Compound & Symmetry & Theory & Result \\
\hline
orthorhombic Au$_3$LaSi$_2$ & Cmcm, no. 63 & r2SCAN meta-GGA & cell volume (24 atoms) 463.0 Å³; volume per atom 19.29 Å³ \\
orthorhombic PtRuMoTi & Ama2, no. 40 & HSEsol+SOC & cell volume V (Z = 4) 233.1 Å³ \\
rhombohedral BiSb$_3$S$_3$ & R$\bar{3}$m, no. 166 & r²SCAN+D3(BJ) & cell volume V (hexagonal axes, 42 atoms) 1133 Å³ \\
alpha-Sr$_2$GeN$_2$ & - & r2SCAN meta-GGA & unit cell volume 746.0 Å³; number of atoms in the cell 40; volume per atom 18.65 Å³ \\
trigonal Pb$_4$SiGe$_3$ & P3m1, no. 156 & r²SCAN+D3(BJ) & volume of the conventional unit cell 248.8 Å³; number of formula units Z 1 \\
monoclinic Bi$_{14}$Ni$_{14}$Y$_{16}$CsTe$_4$ & Pm, no. 6 & r²SCAN+rVV10 & volume of the unit cell (Z = 1) 1239 Å³ \\
tetragonal BiYO$_2$Se & I4mm, no. 107 & r2SCAN meta-GGA & unit cell volume 180.0 Å³; number of atoms in the cell 10 \\
rhombohedral TaAlCa$_2$O$_6$ & R$\bar{3}$, no. 148 & DFT (PBEsol) & unit cell volume (hexagonal axes) 331.5 Å³; number of atoms in the cell 30; volume per atom 11.05 Å³ \\
MgGaAlO4 & P4122 & r2SCAN meta-GGA & cell volume (28 atoms) 269.6 Å³ \\
Mo2H & C2/m & HSE06 hybrid DFT & volume of the conventional unit cell (Z = 2) 66.23 Å³; volume per atom 11.04 Å³ \\
trigonal GeSnC & P3m1, no. 156 & PET-MAD-S 1.6 (machine-learned potential) & cell volume V (6 atoms) 126.3 Å³ \\
tetragonal Mg$_3$HgO$_4$ & P$\bar{4}$m2, no. 115 & r²SCAN-L & cell volume (8 atoms) 105.3 Å³ \\